| Compound | Functional | Result |
|---|---|---|
| P63/mmc Sr(10-10) on P63mc GaN(10-10) | r2SCAN+rVV10 | d_min (film–substrate) 2.42 Å; potential step due to the interface dipole -1.84 eV |
| cubic VN(100)/c-BN(100) | r2SCAN+rVV10 | d_min (film–substrate) 1.51 Å; potential step due to the interface dipole -0.94 eV |
| TiSi2(010) [Cmcm]/trigonal Ge2As2Te5(0001) | r2SCAN+rVV10 | d_min (film–substrate) 2.68 Å; potential step due to the interface dipole -0.546 eV |
| SiO2(101) [I-42d]/rocksaline MgMoN2(0001) | r2SCAN+rVV10 | d_min (film–substrate) 1.96 Å |
| cubic Ir(111)/orthorhombic PbO(100) | r2SCAN+rVV10 | d_min (film–substrate) 2.73 Å; potential step due to the interface dipole 2.22 eV |
| bcc Cr(111)/orthorhombic ZrGeTe4(010) | r2SCAN+rVV10 | d_min (film–substrate) 2.56 Å; potential step due to the interface dipole -0.977 eV |
| hexagonal TaSi2(10-10)/cubic Ca3SnO(110), lattice match 2 | r2SCAN+rVV10 | d_min (film–substrate) 1.98 Å; potential step due to the interface dipole 1.68 eV |
| Fm-3m Ag(100) on P213 FeSi(110), fit 3 | r2SCAN+rVV10 | d_min (film–substrate) 2.40 Å; potential step due to the interface dipole -0.957 eV |